Calculated properties

compound; symmetry; method; result
RhSbO4; I41md; r²SCAN; "conduction-band density-of-states effective mass 0.48 m_e; Nc at 300 K 8.4e+18 cm⁻³; CB1–CB2 separation 0.46 eV; effective hole mass 3.5 m_e; mdh* 4.9 m_e; Nv at 300 K 2.8e+20 cm⁻³"
ScRhPtSn; F-43m; r²SCAN; "interband part of Im ε(ω) at a photon energy of 3 eV 13; interband part of Im ε(ω) at a photon energy of 5 eV 14"